With r²SCAN+rVV10, we obtain for BiGa4As3 (No. 38) a root-mean-square displacement of Ga along one axis at 0 K of 0.044 angstrom, a root-mean-square displacement of Bi along one axis at 0 K of 0.035 angstrom and a root-mean-square displacement of As along one axis at 0 K of 0.041 angstrom.

Calculations on Lu4Zr3O12 (P-1) with r²SCAN yield a root-mean-square displacement of Lu along one axis at 0 K of 0.029 angstrom, a root-mean-square displacement of Zr along one axis at 0 K of 0.033 angstrom and a root-mean-square displacement of O along one axis at 0 K of 0.054 angstrom.

With r²SCAN+rVV10, we obtain for C2H2N8O3Pb (No. 15) a root-mean-square displacement of Pb along one axis at 0 K of 0.039 angstrom, a root-mean-square displacement of C along one axis at 0 K of 0.056 angstrom, a root-mean-square displacement of O along one axis at 0 K of 0.071 angstrom, a root-mean-square displacement of N along one axis at 0 K of 0.061 angstrom and a root-mean-square displacement of H along one axis at 0 K of 0.147 angstrom.

With r²SCAN+rVV10, we obtain for BaGeSe3 (No. 64) a root-mean-square displacement of Ba along one axis at 0 K of 0.045 angstrom, a root-mean-square displacement of Ge along one axis at 0 K of 0.043 angstrom and a root-mean-square displacement of Se along one axis at 0 K of 0.048 angstrom.